Computed values

With MACE-MPA-0 (machine-learned potential), we obtain for monoclinic Hf1 O8 Ti2 Zr1 [P2] a unit cell volume (12 atoms) of 158.2 Å³.

Calculations on trigonal C1 F2 Y2 [P-3m1] with r2SCAN+rVV10 yield a unit-cell volume (Z = 1) of 72.85 Å³.

Calculations on cubic Ag1 Rh1 Y4 [F-43m] with r2SCAN+rVV10 yield a unit cell volume of 2422 Å³ and a number of formula units Z of 16.

Calculations on L10 titanium aluminide with DFT (r2SCAN) yield a cell volume of 32.12 Å³ and a number of atoms in the cell of 2.